{"formula": "NiPt", "sg": "Pmma", "case": "double counting: fixed, bands: pbesol, kelvin: 600", "xc": "PBEsol+DMFT at 600 K with a fixed double counting, paramagnetic", "band gap of the paramagnetic state from DMFT [eV]": 0.0, "DMFT mass enhancement": 1.59, "electronic specific heat coefficient γ per formula unit from dynamical mean-field theory [mJ/(mol K²)]": 16.6, "max. long-lived local moment m_z (DMFT, PM phase) [μB]": 0.35, "largest equal-time local moment along one axis in DMFT [μB]": 1.07, "expt.": "Pt0.5Ni0.5 (alloy, disordered fcc, Fm-3m): band gap = 0 eV (a metal, no gap), Sommerfeld coefficient = 12.81 mJ/(mol K²) (polycrystal, disordered, low-temperature specific heat)"}